DFT results

Within DFT-PBEsol, Mn2SnSi (Cmmm) is found to have a net magnetic moment μ of 0.53 μ_B/atom.
Within r2SCAN+rVV10, TlSbO$_{2}$ (C2/c) is found to have a per-atom electron population of the occupied Sb(5p) states of 1.6, a DOS-weighted average of E − E$_{VBM}$ over occupied Sb 5p states of -4.00 eV, a per-atom electron population of the occupied O(2p) states of 5.0 and a DOS-weighted average of E − E$_{VBM}$ over occupied O 2p states of -3.65 eV.
SrTi$_{2}$F$_{11}$ (P$\bar{1}$) was studied in DFT-r2SCAN, where its V$_{zz}$ at the Sr nucleus equals 2.92 ×10²¹ V/m², its Sr-site field-gradient asymmetry parameter equals 0.85, its absolute value of eQV_zz/h at the strontium nucleus equals 21.5 MHz and its highest pure quadrupole resonance frequency of strontium equals 3.37 MHz.
Within DFT (LDA), MgB$_{4}$ (Pnma) is found to have a ρ of 2.61 g/cc and an E$_{hull}$ (compound itself excluded from the hull) of -2 meV per atom. In the lab, it shows a density of 2.495 g/cm³ (pycnometry).
Rh2Zn11 (I-43m) was studied in DFT-r2SCAN, where its TCR at 300 K equals 0.35 % per K, its resistivity ρ at T = 77 K equals 4.4 μΩ cm, its 300 K resistivity of a 8 nm line along the most conductive of the three axes equals 48 μΩ cm, its current-weighted average electron MFP ⟨ℓ⟩ at 300 K equals 6.8 nm, its Drude lifetime τ$_{D}$ at T = 300 K equals 9.6 fs and its electronic thermal conductivity LσT at 300 K (Wiedemann–Franz) equals 31 W/(m K).
Within DFT-r2SCAN, a NdOs$_{4}$B$_{4}$(110) slab (P4$_{2}$/n) (top layer half a plane of Nd, then B) is found to have a work function of 3.24 eV.
VSbO4 (Pnna) was studied in DFT-r2SCAN, where its absolute value of eQV_zz/h at the antimony nucleus equals 424 MHz and its highest pure quadrupole resonance frequency of antimony equals 125 MHz.
The point defect V$_{O}$ in KPa(AsO$_{4}$)$_{2}$ (P$\bar{3}$m1) (crystallographic site 2d, x/a = 1/3, y/b = 2/3, z/c = 0.01) was studied in r2SCAN with HSE06 band edges (remark: further charges may be stable; The perfect crystal gains by a distortion that a defect or a carrier set off in another calculation, so it is probably unstable at 0 K, and these numbers are for the undistorted form; Its formation energy is below zero at every Fermi level, so either the crystal takes up this defect in bulk, or a competing phase that would limit it isn't listed), where its (+2/+1) level relative to the valence band maximum equals 1.03 eV, its (+2/+1) level's depth below the conduction band minimum equals 3.45 eV, its (+1/0) level relative to the valence band maximum equals 1.07 eV and its (+1/0) level's depth below the conduction band minimum equals 3.41 eV.